Simulation summary

Task: estimate the r2SCAN+rVV10 result for tetragonal lead titanate in P4mm, no. 99.
Answer: magnetic moment per formula unit 0.00 μB

Q: What does TM give for chromium disulfide (CrS$_2$) in Pa$\bar{3}$, no. 205?
A: The total spin moment is 2.06 μB/formula unit.

Q: What does r2SCAN give for Mn$_2$WAl in Fm$\bar{3}$m, no. 225?
A: The total magnetic moment per formula unit is 5.2 μB.

Q: What does LDA give for TiCrSb in Pnma, no. 62?
A: The magnetic moment is 0.00 μB/formula unit.